Simulation summary

tetragonal CuFeAlO$_{4}$ [P4$_{1}$22], at 300 K by r²SCAN+U → phononic part of the thermal conductivity 3.8 W m⁻¹ K⁻¹, isotopically pure lattice thermal conductivity 3.9 W m⁻¹ K⁻¹, phonon thermal conductivity κ$_{ph}$ in grains of size 100 nm 2.7 W m⁻¹ K⁻¹, lattice thermal diffusivity α$_{L}$ 1.2 mm²/s, volumetric specific heat at constant volume 3.12 MJ/(m³ K), heat-capacity-weighted anharmonic phonon linewidth as a percentage of frequency 3.3
triclinic Na$_{2}$Cu$_{2}$Si$_{4}$O$_{11}$ [P$\bar{1}$], at 300 K by r2SCAN meta-GGA → phonon thermal conductivity along the a axis 4.1 W m⁻¹ K⁻¹, lattice thermal conductivity along the b axis 2.9 W m⁻¹ K⁻¹, lattice thermal conductivity along the c axis 1.8 W m⁻¹ K⁻¹
tetragonal ordered Hf$_{0.25}$Zr$_{0.75}$O$_{2}$ [I$\bar{4}$2m], at 300 K by r2SCAN meta-GGA → phononic part of the thermal conductivity 3.6 W m⁻¹ K⁻¹, isotopically pure lattice thermal conductivity 3.6 W m⁻¹ K⁻¹, phonon thermal conductivity κ$_{ph}$ in grains of size 100 nm 3.4 W m⁻¹ K⁻¹, lattice thermal diffusivity α$_{L}$ 1.3 mm²/s, volumetric specific heat at constant volume 2.79 MJ/(m³ K), heat-capacity-weighted anharmonic phonon linewidth as a percentage of frequency 6.0
AgBSe2 [P-1], at 300 K by r²SCAN+rVV10 → phononic part of the thermal conductivity 0.74 W m⁻¹ K⁻¹, isotopically pure lattice thermal conductivity 0.75 W m⁻¹ K⁻¹, phonon thermal conductivity κ$_{ph}$ in grains of size 100 nm 0.59 W m⁻¹ K⁻¹, lattice thermal diffusivity α$_{L}$ 0.50 mm²/s, volumetric specific heat at constant volume 1.48 MJ/(m³ K), heat-capacity-weighted anharmonic phonon linewidth as a percentage of frequency 6.0